Simulation summary

| Compound | Symmetry | Functional | Remark | Result |
|---|---|---|---|---|
| NaPb₇S₈ | P4/mmm | anisotropic Eliashberg theory in r²SCAN | - | Tc (anisotropic Eliashberg, r2SCAN) 2.4 K |
| Ca2Si | Fm-3m | DFT-PBEsol | - | lowest ω_opt(Γ) (< 0 if imaginary) 192.7 cm^-1; isotropic average of the lattice thermal conductivity tensor at room temperature 7.441 W/m·K; mean κ_lat of the monoisotopic crystal at room temperature 7.583 W/m·K |
| 4H polytype of SiC containing 10^20.5 Al atoms/cm³ and 10^19.8 Ge atoms/cm³ as dopants after growth at 2200 °C with anion share 1 | - | VASP (PBEsol) | in holes, at the solubility limit | common logarithm of the doping limit per cubic centimetre 20.70 |
| TaVN | P3m1 | PET-MAD-S 1.6 (machine-learned potential) | - | volume 11.9 Å³/atom |
| ErCuSn | P63mc | DFT-PBE | - | theoretical density 9.08 g cm⁻³; signed distance to the hull of all other phases (positive above) -82 meV per atom; density of states at the Fermi level 0.14 per eV per atom |
| Li₃Mn₄Co₅Ge₄ | P4̄3m | DFT-PBE | - | theoretical density 7.23 g cm⁻³; signed distance to the hull of all other phases (positive above) 64 meV per atom; atomisation energy per atom 3.96 eV/atom; density of states at the Fermi level 0.58 per eV per atom |
| Sc₃RhPt₂Sn₃ | P6̄2m | DFT-PBE | - | theoretical density 9.35 g cm⁻³; signed distance to the hull of all other phases (positive above) -41 meV per atom; atomisation energy per atom 5.28 eV/atom; density of states at the Fermi level 0.30 per eV per atom |
| YRuCdH₆ | R3m | DFT-r2SCAN | - | formation energy -0.32 eV/atom |